Simulation summary

crystal & symmetry & case & theory & remark & result \\
\hline
Ba3Lu2O6 & I4/mmm & (103)-oriented surface, terminated by Ba over 2 O, from the bulk band edges & HSE06 hybrid DFT & - & surface IP 3.91 eV \\
Mg2AsN3 & Cmc21 & (110)-oriented surface, terminated by N over MgAsN & r2SCAN meta-GGA & - & outward shift δz of outer N atoms with respect to mid-slab -0.07 Å \\
Mn2InCr3Se8 & R-3m & - & r2SCAN meta-GGA & - & K/G 2.53; vl 4.49 km s⁻¹; S-wave velocity VS 2.29 km s⁻¹; average sound velocity 2.56 km s⁻¹; θD 270 K; minimum lattice contribution to the thermal conductivity 0.63 W/m·K \\
tellurium(IV) oxide (TeO2) & Ima2 & (100)-oriented surface, 10.4 Å thick film & GGA-PBEsol & doubtful: the cells may differ in a second way, such as a distortion that only some of them made, so their differences needn't come from the stated change & surface energy per unit area 0.43 J/m^2 \\
Mn6InGa3Al2 & Cm & - & PBEsol+DMFT & - & largest paramagnetic-state d-shell local moment at long times 2.656 μB; maximum instantaneous local moment of a d shell 3.025 μB \\
MgGa2SnN4 & I-42m & - & r2SCAN meta-GGA & - & static relative permittivity 10.1 \\
arsenous chloride (AsCl3) & P212121 & - & r2SCAN+rVV10 & - & mean Bader effective charge QB of As 1.38 e; mean Bader effective charge QB of Cl -0.46 e \\
Ca3TeS2 & P-3m1 & at T = 600 K & r2SCAN+rVV10 & - & cubic force at classical thermal amplitudes (% of harmonic) 26; percentage contribution of four-phonon processes to the scattering of heat-carrying phonons 15; percentage contribution of tunneling to thermal conductivity 7 \\
WOI4 & I4/m & - & vdW-DF-cx & - & frequency of the lowest Γ-point optical mode (negative values denote imaginary frequencies) 59.82 1/cm \\
NaLi2Sb & Fm-3m & neutral Li-on-Sb antisite, 32-atom cell, from the pure elements & r2SCAN meta-GGA & - & E_f 4.16 eV \\
BaIn2P2 & P63/mmc & start: r²SCAN, carriers: holes & G₀W₀@r2SCAN, with spin-orbit coupling where it matters, averaged at 300 K, over all directions & - & average hole effective mass (G0W0) 0.17 m_e \\
PbLaY3Ge3O13 & P63 & - & r2SCAN meta-GGA & - & bulk modulus 127 GPa \\
Mg2TeSe & P3m1 & Te on the Se site (Te_Se), under the most favorable growth conditions for the defect & r2SCAN+rVV10 with HSE06 band edges & Its formation energy is below zero at every Fermi level, so either the crystal takes up this defect in bulk, or a competing phase that would limit it isn't listed & formation energy with the Fermi level at midgap -0.14 eV \\
InHfTe2 & P-3m1 & - & r2SCAN+rVV10 & - & density of states at the Fermi energy including spin-orbit interaction 0.37 per eV per atom \\
PtZr6Cl15 & Im-3m & - & r2SCAN+rVV10 & - & net magnetization 0.04 μB/atom \\
scandium sesquiselenide (Sc2Se3) & Fddd & at T = 600 K & r2SCAN meta-GGA & - & phononic part of the thermal conductivity for heat flow along the crystallographic a axis 2.1 W/m·K; LTC along the b-axis 2.1 W/m·K; κph ∥ c 2.0 W/m·K \\
Cu4SnP10 & R3m & at T = 300 K & r2SCAN meta-GGA & - & single-grain lattice thermal conductivity κl (a axis, 100 nm grain) 1.8 W/m·K; κL along b in a single 100 nm grain 1.8 W/m·K; lattice thermal conductivity along the c axis within a single 100 nm grain 2.2 W/m·K \\
Zr(0001) on YF3(010) (β-YF3 structure) & - & - & r2SCAN+rVV10 with HSE06 band edges & - & electron Schottky barrier 3.00 eV \\
a-AlHfO (atomic ratio Al:Hf:O = 25:12.5:62.5) & - & Cu at an interstitial site (Cu_i) & HSE06 hybrid DFT & this method failed its lab check; a learned potential made the glass & CTL standard deviation across sites, (+2/+1), relative to E_VBM 0.43 eV; CTL standard deviation across sites, (+1/-1), relative to E_VBM 0.20 eV \\
LiSc3Te4 & I4/mmm & - & r2SCAN meta-GGA & - & V/N 25.4 Å³ per atom \\
Sr2FeIr2 & Immm & - & r2SCAN with spin–orbit coupling & - & magnetic anisotropy constant K 2.90 MJ/m³; magnetocrystalline anisotropy (MCA) 2.0 meV per magnetic atom \\
skutterudite IrP3 & Im-3 & Se on P's site, in the growth that favours it most & r2SCAN with HSE06 band edges & - & formation energy with the Fermi level at midgap 1.15 eV \\
Mg2NiN2 & Fmmm & - & HSE06 hybrid DFT & - & max. atomic spin moment ms 1.392 μB \\
TaNbC2 & R-3m & - & r2SCAN meta-GGA & - & Nb quadrupolar coupling magnitude 1.85 MHz; highest ν_NQR(Nb) 0.308 MHz; carbon electric field gradient (Vzz) 0.01 ×10²¹ V/m² \\
Ti2ZnN MAX phase & - & - & r2SCAN meta-GGA & - & lattice parameter a 3.008 Å; cell parameter along the c axis 13.33 Å; volumetric mass density 5.568 g cm⁻³; average nearest-neighbor distance 2.255 Å; average distance from Zn to its 12 nearest neighbors 2.907 Å \\
Bi2SnSe4 & R-3m & - & r2SCAN+rVV10 & - & elastic constant C11 86.2 GPa; elastic constant C12 24.7 GPa; elastic constant C13 23.0 GPa; elastic constant C33 42.0 GPa; elastic constant C44 23.5 GPa; elastic constant C14 11.7 GPa \\
PdSi/Ge(110) & - & - & r2SCAN meta-GGA & - & areal energy density of the interface 0.56 J/m^2 \\
BaCaMgSb2 & Cmc21 & at 300 K & r2SCAN+rVV10 & - & κ_lat 2.2 W/m·K; kL (no isotope scattering) 2.2 W/m·K; lattice contribution to the thermal conductivity with 100 nm grains 1.5 W/m·K; phononic thermal diffusivity 1.8 mm²/s; constant-volume heat capacity 1.20 MJ/(m³ K); heat-capacity-weighted mean anharmonic linewidth relative to frequency (%) 1.4 \\
CoNi3Si8 & Pm-3m & - & r2SCAN meta-GGA & - & bulk modulus 177 GPa \\
a-SrTiO (atomic ratio Sr:Ti:O = 20:20:60) & - & Cl replacing O (Cl_O), site-averaged, EF − E_VBM = 0, reservoirs: Cl2 molecules and O2 molecules & HSE06 hybrid DFT & this method failed its lab check; a learned potential made the glass & formation energy for q = +1 -1.34 eV; formation energy for q = 0 2.55 eV \\
C8H10Cl2O2Ru & P-1 & - & r2SCAN with spin–orbit coupling & - & spin splitting of the valence band 0.00 meV; valence-band spin-splitting coefficient α 0.00 eV Å; conduction-band spin splitting Δc 0.00 meV; spin-splitting coefficient αCB 0.00 eV Å \\
CaZn2In & Pmma & - & r2SCAN meta-GGA & - & imaginary part of the interband dielectric function at 3 eV 11; imaginary part of the interband dielectric function at 5 eV 4.4 \\